{"formula": "CsCu2ICl2", "sg": "P21/m", "case": "negative charge carriers (e⁻)", "xc": "r2SCAN + SOC", "S at carrier concentration 1e+18 cm⁻³ and T = 300 K [μV/K]": -384, "S at carrier concentration 1e+19 cm⁻³ and T = 300 K [μV/K]": -195, "S at carrier concentration 1e+20 cm⁻³ and T = 300 K [μV/K]": -60}
{"formula": "cubic lanthanum oxide", "sg": "Ia-3", "case": "hole carriers", "xc": "r2SCAN + SOC", "S at carrier concentration 1e+18 cm⁻³ and T = 300 K [μV/K]": 605, "S at carrier concentration 1e+19 cm⁻³ and T = 300 K [μV/K]": 408, "S at carrier concentration 1e+20 cm⁻³ and T = 300 K [μV/K]": 221, "S at carrier concentration 1e+21 cm⁻³ and T = 300 K [μV/K]": 77}
{"formula": "La2OS2", "sg": "P21/c", "case": "hole carriers", "xc": "r2SCAN + SOC", "S at carrier concentration 1e+18 cm⁻³ and T = 300 K [μV/K]": 601, "S at carrier concentration 1e+19 cm⁻³ and T = 300 K [μV/K]": 403, "S at carrier concentration 1e+20 cm⁻³ and T = 300 K [μV/K]": 210, "S at carrier concentration 1e+21 cm⁻³ and T = 300 K [μV/K]": 45}
{"formula": "Sr5SeS4", "sg": "C2/m", "case": "negative charge carriers (e⁻)", "xc": "HSE06 + SOC", "S at carrier concentration 1e+18 cm⁻³ and T = 300 K [μV/K]": -493, "S at carrier concentration 1e+19 cm⁻³ and T = 300 K [μV/K]": -297, "S at carrier concentration 1e+20 cm⁻³ and T = 300 K [μV/K]": -122, "S at carrier concentration 1e+21 cm⁻³ and T = 300 K [μV/K]": -31}
{"formula": "rhombohedral aluminum carbide", "case": "negative charge carriers (e⁻)", "xc": "HSE06 + SOC", "S at carrier concentration 1e+18 cm⁻³ and T = 300 K [μV/K]": -496, "S at carrier concentration 1e+19 cm⁻³ and T = 300 K [μV/K]": -303, "S at carrier concentration 1e+20 cm⁻³ and T = 300 K [μV/K]": -145, "S at carrier concentration 1e+21 cm⁻³ and T = 300 K [μV/K]": -35}
{"formula": "Sr4Al6MoO16 (strontium aluminum molybdenum oxide)", "sg": "I-4m2", "case": "hole carriers", "xc": "HSE06 + SOC", "S at carrier concentration 1e+18 cm⁻³ and T = 300 K [μV/K]": 568, "S at carrier concentration 1e+19 cm⁻³ and T = 300 K [μV/K]": 370, "S at carrier concentration 1e+20 cm⁻³ and T = 300 K [μV/K]": 184, "S at carrier concentration 1e+21 cm⁻³ and T = 300 K [μV/K]": 56}
{"formula": "Bi3AsTe6", "sg": "R3m", "case": "hole carriers", "xc": "r2SCAN + SOC", "remark": "The undoped crystal's own electrons and holes change the coefficient by 10 μV/K or more up to 10¹⁹ per cm³ at 300 K, up to 10²⁰ at 600 K and up to 10²⁰ at 900 K, and the second set's often at heavier doping and lower temperature too. Those values, of which some even have their sign reversed, hang on the gap, and on giving electrons and holes the same relaxation time. r2SCAN usually makes a gap too narrow. HSE06 gives these bands a gap of 0.07 eV", "S at carrier concentration 1e+18 cm⁻³ and T = 300 K [μV/K]": 96, "S at carrier concentration 1e+19 cm⁻³ and T = 300 K [μV/K]": 211, "S at carrier concentration 1e+20 cm⁻³ and T = 300 K [μV/K]": 95}
{"formula": "pyrite-type ruthenium disulfide", "sg": "Pa-3", "case": "negative charge carriers (e⁻)", "xc": "r2SCAN + SOC", "remark": "The undoped crystal's own electrons and holes change the coefficient by 10 μV/K or more up to 10¹⁸ per cm³ at 900 K, and the second set's often at heavier doping and lower temperature too. Those values hang on the gap, and on giving electrons and holes the same relaxation time. r2SCAN usually makes a gap too narrow. HSE06 gives these bands a gap of 1.72 eV", "S at carrier concentration 1e+18 cm⁻³ and T = 300 K [μV/K]": -367, "S at carrier concentration 1e+19 cm⁻³ and T = 300 K [μV/K]": -180, "S at carrier concentration 1e+20 cm⁻³ and T = 300 K [μV/K]": -53}
{"formula": "Ba2Sb2O2Se3", "sg": "C2/m", "case": "hole carriers", "xc": "r2SCAN + SOC", "remark": "The undoped crystal's own electrons and holes change the coefficient by 10 μV/K or more up to 10¹⁸ per cm³ at 900 K, and the second set's often at heavier doping and lower temperature too. Those values hang on the gap, and on giving electrons and holes the same relaxation time. r2SCAN usually makes a gap too narrow. HSE06 gives these bands a gap of 1.39 eV", "S at carrier concentration 1e+18 cm⁻³ and T = 300 K [μV/K]": 469, "S at carrier concentration 1e+19 cm⁻³ and T = 300 K [μV/K]": 278, "S at carrier concentration 1e+20 cm⁻³ and T = 300 K [μV/K]": 129, "S at carrier concentration 1e+21 cm⁻³ and T = 300 K [μV/K]": 41}
{"formula": "Hg3SeS2", "sg": "Cc", "case": "negative charge carriers (e⁻)", "xc": "r2SCAN + SOC", "remark": "The undoped crystal's own electrons and holes change the coefficient by 10 μV/K or more up to 10¹⁸ per cm³ at 300 K, up to 10¹⁹ at 600 K and up to 10¹⁹ at 900 K, and the second set's often at heavier doping and lower temperature too. Those values hang on the overlap, and on giving electrons and holes the same relaxation time. r2SCAN can close a real gap", "S at carrier concentration 1e+18 cm⁻³ and T = 300 K [μV/K]": -56, "S at carrier concentration 1e+19 cm⁻³ and T = 300 K [μV/K]": -52}
{"formula": "SrLaAl3O7 (strontium lanthanum aluminum oxide)", "sg": "Cmm2", "case": "hole carriers", "xc": "r2SCAN + SOC", "remark": "The holes are so heavy that they may hop rather than move in bands, which the calculation assumes", "S at carrier concentration 1e+18 cm⁻³ and T = 300 K [μV/K]": 732, "S at carrier concentration 1e+19 cm⁻³ and T = 300 K [μV/K]": 534, "S at carrier concentration 1e+20 cm⁻³ and T = 300 K [μV/K]": 338, "S at carrier concentration 1e+21 cm⁻³ and T = 300 K [μV/K]": 150}
{"formula": "SrHI (strontium hydride iodide)", "sg": "P4/nmm", "case": "hole carriers", "xc": "r2SCAN + SOC", "S at carrier concentration 1e+18 cm⁻³ and T = 300 K [μV/K]": 461, "S at carrier concentration 1e+19 cm⁻³ and T = 300 K [μV/K]": 267, "S at carrier concentration 1e+20 cm⁻³ and T = 300 K [μV/K]": 104, "S at carrier concentration 1e+21 cm⁻³ and T = 300 K [μV/K]": 33}
{"formula": "ZnAlF5 (zinc aluminum fluoride)", "sg": "Immm", "case": "negative charge carriers (e⁻)", "xc": "r2SCAN + SOC", "S at carrier concentration 1e+18 cm⁻³ and T = 300 K [μV/K]": -420, "S at carrier concentration 1e+19 cm⁻³ and T = 300 K [μV/K]": -228, "S at carrier concentration 1e+20 cm⁻³ and T = 300 K [μV/K]": -77}
{"formula": "PrTeCl", "sg": "P4/nmm", "case": "hole carriers", "xc": "HSE06 hybrid DFT", "S at carrier concentration 1e+18 cm⁻³ and T = 300 K [μV/K]": 505, "S at carrier concentration 1e+19 cm⁻³ and T = 300 K [μV/K]": 309, "S at carrier concentration 1e+20 cm⁻³ and T = 300 K [μV/K]": 134, "S at carrier concentration 1e+21 cm⁻³ and T = 300 K [μV/K]": 20}
{"formula": "LuIrSi (lutetium iridium silicide)", "sg": "Pnma", "case": "negative charge carriers (e⁻)", "xc": "r2SCAN + SOC", "remark": "The undoped crystal's own electrons and holes change the coefficient by 10 μV/K or more up to 10²¹ per cm³ at 300 K, up to 10²¹ at 600 K and up to 10²¹ at 900 K, and the second set's often at heavier doping and lower temperature too. Those values hang on the overlap, and on giving electrons and holes the same relaxation time. HSE06 gives these bands no gap", "S at carrier concentration 1e+18 cm⁻³ and T = 300 K [μV/K]": -5, "S at carrier concentration 1e+19 cm⁻³ and T = 300 K [μV/K]": -5, "S at carrier concentration 1e+20 cm⁻³ and T = 300 K [μV/K]": -5, "S at carrier concentration 1e+21 cm⁻³ and T = 300 K [μV/K]": -6}
{"formula": "Ba3YScS6 (barium yttrium scandium sulfide)", "sg": "R-3c", "case": "negative charge carriers (e⁻)", "xc": "HSE06 + SOC", "S at carrier concentration 1e+18 cm⁻³ and T = 300 K [μV/K]": -663, "S at carrier concentration 1e+19 cm⁻³ and T = 300 K [μV/K]": -464, "S at carrier concentration 1e+20 cm⁻³ and T = 300 K [μV/K]": -265, "S at carrier concentration 1e+21 cm⁻³ and T = 300 K [μV/K]": -67}